Computed values

crystal & space group & case & theory & remark & result \\
\hline
SrCd2F6 & P-31m & - & r2SCAN + spin-orbit coupling & - & energy separation of the spin-split valence bands 0.00 meV; α (VB spin splitting) 0.00 eV Å; CB spin splitting 0.00 meV; coefficient α of the linear-in-k spin splitting in the conduction band 0.00 eV Å \\
NaEuMnH6 & F-43m & - & r2SCAN+U & - & average europium spin moment with its induced spin polarisation included 6.99 μ_B; average manganese spin moment with its induced spin polarisation included 1.98 μ_B \\
orthorhombic Ba₂Pt₃Ga & Pmm2 & - & r²SCAN & - & modulus of rigidity 23.5 GPa; modulus of elasticity 63.6 GPa; transverse contraction ratio 0.35; mass density 9.82 g/cm^3; incompressibility K 66.7 GPa; universal anisotropy 0.49 \\
monoclinic NaNO & P2₁/c & - & HSE & - & calculated smallest direct gap 5.00 eV; calculated E_gap with SO coupling 4.90 eV \\
tetragonal YRu₂GeP & I4mm & - & r²SCAN & - & ρλ product along the least favorable axis 20.6 ×10⁻¹⁶ Ω m² \\
CuWO4 & P-1 & at 600 K & r²SCAN & - & 3rd-order/2nd-order force ratio in percent for thermal displacements with classical statistics 20; % of heat-carrying phonon scattering from 4ph processes 15; percentage of lattice thermal conductivity from wave-like tunnelling 15 \\
trigonal SrZn₂As₂ & P3̄m1 & vacant Zn site & the study of a defect (r2SCAN+rVV10, against HSE06's band edges) & - & defect formation energy at mid-gap under the most favorable growth conditions 0.54 eV \\
monoclinic Sr₂HgWO₆ & P2₁/c & - & r²SCAN & - & electron–phonon contribution to dE_g/dT near 300 K (r2SCAN phonons, no thermal expansion) -0.399 meV/K \\
tetragonal DyMn₂Ge₂ & I4/mmm & - & r²SCAN & - & largest local spin moment inside an atomic sphere, neglecting 4f moments 3.51 μ_B \\
monoclinic La₈CoRh₂Pt & P2/m & - & r²SCAN & - & intraband plasma frequency 2.31 eV; √⟨v_F²⟩ 2.94 ×10⁵ m/s; product of electrical resistivity ρ and carrier mean free path λ 29.6 ×10⁻¹⁶ Ω m²; lowest free-carrier plasma energy 1.94 eV; max. plasma freq. 2.82 eV; resistivity–mean free path product along the best axis 21.1 ×10⁻¹⁶ Ω m² \\
pyrochlore Lu₂Ru₂O₇ & - & - & r²SCAN & - & volume per atom 11.6 Å³ per atom \\
tetragonal Ta₄MnFe₃ & P4/mmm & - & r2SCAN + spin-orbit coupling & - & magnetization due to electron spin 0.29 T \\
triclinic POF₇ & P1 & - & a learned potential, harmonic, on a structure that the potential relaxed and DFT didn't & - & lowest zone-center optical phonon frequency (MLIP, imaginary shown as negative) 26 cm^-1; MLIP highest zone-center phonon frequency without the non-analytical correction 1026 cm^-1; lowest phonon frequency at cell-doubling wavevectors from a machine-learning potential (negative if imaginary) 7 cm^-1; wavenumber of the largest imaginary mode from a machine-learned force field (written as negative, 0 if absent) 0 cm^-1; highest phonon frequency from a machine-learned interatomic potential 1063 cm^-1; average phonon frequency from a machine-learning interatomic potential 388 cm^-1 \\
trigonal Sc₃Sb₂S & P3̄m1 & - & r2SCAN+rVV10 & - & volume per atom 22.4 Å³ per atom \\
trigonal AlSnSbO₆ & P3̄1c & vacant Al site, growth conditions most conducive to defect formation & r2SCAN with HSE06 band edges & further charges may be stable & formation energy (EF = Eg/2) 5.93 eV \\
hexagonal TaNi₂ & P6/mmm & - & rMS-RPBEl & - & density of states within about 0.2 eV of the Fermi energy 1.259 states/eV per atom; average electron speed at the Fermi level 3.427 10⁵ m/s \\
tetragonal ZrFeIr₄Zn₂ & P4/mmm & - & r²SCAN & - & lightness in the CIE L*a*b* color space 79; color coordinate a* 0.00; color parameter b* -1; CIELAB chroma C* 1 \\
GeO2 & Fm-3m & - & PBEsol+D3(BJ) & - & density of states within about 0.2 eV of the Fermi energy 0.088 states/eV per atom \\
triclinic EuCuP₂O₇ & P1̄ & - & r²SCAN & - & magnetic moment on the europium atom 6.42 μ_B; magnetic moment on the copper atom -0.47 μ_B \\
rhombohedral Mg₂IrZn₃ & R3̄m & - & r²SCAN & - & intraband plasma frequency 4.48 eV; √⟨v_F²⟩ 5.86 ×10⁵ m/s; product of electrical resistivity ρ and carrier mean free path λ 15.4 ×10⁻¹⁶ Ω m²; lowest free-carrier plasma energy 4.36 eV; max. plasma freq. 4.70 eV; resistivity–mean free path product along the best axis 13.6 ×10⁻¹⁶ Ω m² \\
CsAg4Sb2 & R-3m & - & r2SCAN+rVV10 & - & bulk modulus B0 43 GPa \\
ZnMo2O4 & Fd-3m & (111) surface, ending in half a plane of Mo over Zn & r2SCAN+U & - & on-site magnetic moment μ of the outermost Mo atoms 2.06 μ_B \\
ScN (100) on a CuScO₂ (101̄0) substrate & - & - & r2SCAN+rVV10 & - & work of separation 1.28 J/m²; minimum interfacial distance 2.01 angstrom; interfacial dipole shift -0.915 eV \\
LiBa2Th2ONF8 & I-4m2 & - & r2SCAN+rVV10 & - & modulus of rigidity 58 GPa; modulus of elasticity 147 GPa \\